- Cu6Zn2Ge (P-1): r2SCAN meta-GGA volume of the conventional unit cell 110.9 Å³, number of formula units Z 1
- CrB-type ZrSi: MACE-MPA-0 (machine-learned potential) volume of the conventional unit cell 140.6 Å³, number of formula units Z 4
- Ca2VN3 (C2/c): r2SCAN meta-GGA volume of the conventional unit cell (48 atoms) 670.6 Å³
- Ag₆Au₅Sb₃ (P3m1, No. 156): SevenNet-0 (machine-learned potential) volume of the conventional unit cell 286.2 Å³, number of formula units Z 1
- O3-type CrKO₂: r²SCAN+rVV10 volume of the conventional unit cell (hexagonal axes) 141.7 Å³, number of formula units Z 3, volume per atom 11.81 Å³
- InKO₂ (R3̄m, No. 166): r²SCAN+rVV10 volume of the conventional unit cell (hexagonal axes, Z = 3) 171.6 Å³
- CdPb (P-6m2): revTPSS volume of the conventional unit cell 52.42 Å³, number of atoms in the cell 2, volume per atom 26.21 Å³
- Sc9Al2InN12 (C2/m): DFT (PBEsol) volume of the conventional unit cell (Z = 2) 520.4 Å³
- VNb₂CN₂ (P3̄m1, No. 164): DFT (PBE) volume of the conventional unit cell 61.99 Å³, number of formula units Z 1
- Mg₅PbAg₁₂Ge₆Se₂₄ (P1, No. 1): HSEsol volume of the conventional unit cell (48 atoms) 1218 Å³, volume per atom 25.37 Å³
- CdMgSi₂P₄ (I4̄, No. 82): r2SCAN meta-GGA volume of the conventional unit cell (16 atoms) 336.6 Å³
- BeAg₂I₄ (I4̄2m, No. 121): r²SCAN+rVV10 volume of the conventional unit cell (Z = 2) 461.4 Å³
- Li2MoO4 (Fd-3m): DFT (PBEsol) volume of the conventional unit cell (56 atoms) 590.6 Å³, volume per atom 10.55 Å³
- Sr2ScTaO6 (I4/m): BEEF-vdW volume of the conventional unit cell 271.0 Å³, number of atoms in the cell 20
- Zn₄Fe₃ (P6₃/m, No. 176): r2SCAN meta-GGA volume of the conventional unit cell (14 atoms) 181.4 Å³, volume per atom 12.96 Å³
- AlZnPdBa (R3m, No. 160): r²SCAN+SOC volume of the conventional unit cell (hexagonal axes) 298.4 Å³, number of atoms in the cell 12
- Pt₂SnHfS₈ (P2/m, No. 10): rev-vdW-DF2 volume of the conventional unit cell (12 atoms) 247.6 Å³
- HfTiGe2Si2 (F222): DFT (PBEsol) volume of the conventional unit cell 376.1 Å³, number of atoms in the cell 24
- Rh4Co (I4/mmm): MACE-MPA-0 (machine-learned potential) volume of the conventional unit cell 136.9 Å³, number of formula units Z 2
- ZrInF₇ (P2₁, No. 4): r²SCAN+rVV10 volume of the conventional unit cell 240.5 Å³, number of atoms in the cell 18
- Re₃S₅Se (P3m1, No. 156): optPBE-vdW volume of the conventional unit cell (9 atoms) 174.2 Å³, volume per atom 19.35 Å³
- ZnSn₂PbSe₄ (P4mm, No. 99): PET-MAD-S 1.6 (machine-learned potential) volume of the conventional unit cell 210.7 Å³, number of atoms in the cell 8
- Ca₂SF₂ (P3̄m1, No. 164): r2SCAN meta-GGA volume of the conventional unit cell (Z = 1) 86.31 Å³, volume per atom 17.26 Å³
- LiCaAlAs2 (Pmmm): PBE+D4 volume of the conventional unit cell (Z = 1) 129.4 Å³
- ZnCuAgSiTeSe₃ (P1, No. 1): r²SCAN+D4 volume of the conventional unit cell 189.0 Å³, number of atoms in the cell 8
- Ni₂Co₄WTi (Pmm2, No. 25): DFT (PBEsol) volume of the conventional unit cell 89.66 Å³, number of formula units Z 1
- BeCd₂SSe₂ (P3m1, No. 156): DFT (PBEsol) volume of the conventional unit cell (6 atoms) 138.3 Å³
- Al₂V₃Nb₃ (I4mm, No. 107): DFT-LDA volume of the conventional unit cell (Z = 2) 239.9 Å³
- KCa₆O₈ (P2₁/c, No. 14): r²SCAN+U volume of the conventional unit cell 843.0 Å³, number of atoms in the cell 60
- CrCdKBr₆ (P312, No. 149): SevenNet-l3i5 (machine-learned potential) volume of the conventional unit cell (9 atoms) 311.2 Å³, volume per atom 34.58 Å³
- HfSnS₂Se₂ (P2/m, No. 10): PBE+D3(BJ) volume of the conventional unit cell 141.9 Å³, number of atoms in the cell 6, volume per atom 23.65 Å³
- ZnGeP₂ (C222, No. 21): PET-MAD-S 1.6+D3(BJ) (machine-learned potential) volume of the conventional unit cell 157.1 Å³, number of formula units Z 2